Compound & Space group & System & Functional & Remark & Seebeck coefficient at 300 K (doping 1e+18 per cm³) [μV/K] & Seebeck coefficient at 300 K (doping 1e+19 per cm³) [μV/K] & Seebeck coefficient at 300 K (doping 1e+20 per cm³) [μV/K] & Seebeck coefficient at 300 K (doping 1e+21 per cm³) [μV/K] \\
\hline
N$_2$SrZn$_2$ & No. 164 & positive charge carriers (holes) & r²SCAN + spin-orbit coupling & The undoped crystal's own electrons and holes change the coefficient by 10 μV/K or more up to 10¹⁸ per cm³ at 900 K, and the second set's often at heavier doping and lower temperature too. Those values hang on the gap, and on giving electrons and holes the same relaxation time. r2SCAN usually makes a gap too narrow. HSE06 gives these bands a gap of 1.65 eV & 549 & 352 & 171 & 63 \\
O$_8$SiZr$_3$ & No. 121 & conduction electrons & r²SCAN + spin-orbit coupling & - & -674 & -477 & -287 & -139 \\
As$_4$BeCdSn$_2$ & No. 82 & positive charge carriers (holes) & HSE06 + spin-orbit coupling & - & 354 & 200 & 95 & 37 \\
Al$_3$GaP$_4$ & No. 215 & positive charge carriers (holes) & HSE06 + spin-orbit coupling & - & 570 & 374 & 192 & 58 \\
SrLa2HfO6 & R3 & holes & r²SCAN + spin-orbit coupling & - & 748 & 550 & 353 & 164 \\
AlB$_2$GaO$_6$ & No. 148 & positive charge carriers (holes) & r²SCAN + spin-orbit coupling & - & 694 & 496 & 302 & 141 \\
BiRuTe & No. 14 & conduction electrons & r²SCAN + spin-orbit coupling & The undoped crystal's own electrons and holes change the coefficient by 10 μV/K or more up to 10¹⁹ per cm³ at 600 K and up to 10²⁰ at 900 K, and the second set's often at heavier doping and lower temperature too. Those values hang on the gap, and on giving electrons and holes the same relaxation time. r2SCAN usually makes a gap too narrow. HSE06 gives these bands a gap of 0.76 eV & -496 & -301 & -138 & -52 \\
Ba$_3$LaS$_6$Sc & No. 167 & positive charge carriers (holes) & r²SCAN + spin-orbit coupling & - & 647 & 450 & 263 & 112 \\